Computed values

PBEsol with the coupling to phonons gives ZrNiAl-type LaPdSn a Sommerfeld coefficient γ of 2.12 mJ/(mol K²).